ScRh3C (Pm-3m, No. 221) was studied in DFT (r2SCAN), where its volume of the unit cell equals 67.40 Å³ and its number of atoms in the cell equals 5. Within BEEF-vdW, Nb2Pt3 (I4/mmm, No. 139) is found to have a volume of the unit cell of 164.3 Å³ and a number of formula units Z of 2. Rb2Pu3MoO12 (C2, No. 5) was studied in DFT (r2SCAN), where its volume of the unit cell equals 648.4 Å³, its number of atoms in the cell equals 36 and its volume per atom equals 18.01 Å³. NbFe4Au (F-43m, No. 216) was studied in r2SCAN+rVV10, where its volume of the unit cell (Z = 4) equals 320.4 Å³ and its volume per atom equals 13.35 Å³.